Calculated properties

Q: What does r2SCAN meta-GGA give for AgAlTi<sub>2</sub> in P4/mmm, #123?
A: The cell volume is 66.36 Å³, the number of atoms in the cell is 4 and the volume per atom is 16.59 Å³.

Q: What does r2SCAN+rVV10 give for AgSeO4 in P21/c?
A: The unit cell volume is 307.4 Å³, the number of atoms in the cell is 24 and the volume per atom is 12.81 Å³.

Task: estimate the HSE06 hybrid DFT result for BeAg2GeTe4 in I-42m.
Answer: unit cell volume (16 atoms) 461.4 Å³ and volume per atom 28.84 Å³

Q: What does EAM (force field) give for FeCoNi2 in Pmma?
A: The cell volume (Z = 2) is 89.21 Å³ and the volume per atom is 11.15 Å³.

Task: estimate the r2SCAN meta-GGA result for KPZn in P6<sub>3</sub>/mmc, #194.
Answer: cell volume V 144.7 Å³ and number of formula units Z 2

Task: estimate the DFT (PBE) result for ordered Sc<sub>0.8</sub>In<sub>0.2</sub>N in C2/m, #12.
Answer: volume of the unit cell 236.8 Å³, number of atoms in the cell 20 and volume per atom 11.84 Å³

Q: What does r2SCAN meta-GGA give for Al<sub>4</sub>Hf<sub>2</sub>La in I4/mmm, #139?
A: The cell volume V (14 atoms) is 295.2 Å³ and the volume per atom is 21.09 Å³.

Task: estimate the DFT (PBEsol) result for NiRu<sub>5</sub> in P-6m2, #187.
Answer: cell volume V (6 atoms) 77.59 Å³ and volume per atom 12.93 Å³

Q: What does rev-vdW-DF2 give for AlBr<sub>32</sub>Ga<sub>8</sub>Ge<sub>3</sub> in C2/m, #12?
A: The unit-cell volume is 2856 Å³, the number of formula units Z is 2 and the volume per atom is 32.46 Å³.

Task: estimate the Stillinger-Weber (force field) result for Cd<sub>2</sub>Hg<sub>3</sub>SeTe<sub>4</sub> in Imm2, #44.
Answer: volume of the conventional unit cell 652.6 Å³, number of formula units Z 2 and volume per atom 32.63 Å³

Q: What does MACE-MPA-0 (machine-learned potential) give for N<sub>6</sub>TaW<sub>5</sub> in C2/m, #12?
A: The unit cell volume (24 atoms) is 243.1 Å³.

Task: estimate the r2SCAN meta-GGA result for Ba<sub>2</sub>Mn<sub>2</sub>O<sub>5</sub> in Imma, #74.
Answer: volume of the unit cell (Z = 4) 527.0 Å³

Q: What does rVV10 give for NZP-type O<sub>12</sub>P<sub>3</sub>RbTi<sub>2</sub>?
A: The unit cell volume (hexagonal axes) is 1461 Å³, the number of atoms in the cell is 108 and the volume per atom is 13.53 Å³.

Task: estimate the MACE-MPA-0 (machine-learned potential) result for NbVO4 in Cmmm (remark: not the ground state).
Answer: volume of the unit cell (Z = 2) 139.7 Å³

Q: What does r2SCAN meta-GGA give for Si<sub>9</sub>Sn in C2/m, #12?
A: The volume of the unit cell is 854.0 Å³ and the number of formula units Z is 4.

Q: What does DFT (PBEsol) give for Al<sub>2</sub>Cl<sub>4</sub>HgPb in C2/m, #12?
A: The unit-cell volume is 397.4 Å³ and the number of formula units Z is 2.

Q: What does r2SCAN+U give for CuO<sub>3</sub>Sn in P-1, #2?
A: The cell volume is 115.8 Å³ and the number of formula units Z is 2.

Task: estimate the PET-OMAD-S (machine-learned potential) result for Mg<sub>3</sub>SnTe<sub>4</sub> in I-42m, #121.
Answer: unit-cell volume 576.9 Å³, number of atoms in the cell 16 and volume per atom 36.05 Å³

Task: estimate the r2SCAN meta-GGA result for BiO<sub>4</sub>Ru in Pbcn, #60.
Answer: unit cell volume 325.7 Å³ and number of formula units Z 4

Q: What does PET-OMAD-S (machine-learned potential) give for K<sub>2</sub>PdS<sub>2</sub> in Cmc2<sub>1</sub>, #36?
A: The volume of the unit cell is 486.2 Å³ and the number of atoms in the cell is 20.

Task: estimate the rev-vdW-DF2 result for Na2RuBr6 in R-3.
Answer: unit cell volume (hexagonal axes, 27 atoms) 739.6 Å³

Q: What does RPBE give for Ru in Fm-3m, #225?
A: The conventional cell volume (4 atoms) is 56.00 Å³ and the volume per atom is 14.00 Å³.

Q: What does r2SCAN+rVV10 give for Br<sub>2</sub>Se<sub>6</sub> in C2, #5?
A: The cell volume V (16 atoms) is 455.4 Å³ and the volume per atom is 28.46 Å³.

Task: estimate the HSE06 hybrid DFT result for TiB4O8 in Pnma.
Answer: unit-cell volume 424.8 Å³ and number of atoms in the cell 52